Calculated properties

YRhAgIn (space group F-43m) by DFT-r2SCAN → energy above the hull (EAH) 111 meV/atom, atomisation energy per atom 4.23 eV/atom, density of states at the Fermi level 0.56 per eV per atom, γ_band 5.32 mJ/(mol K²), density 8.81 g/cm³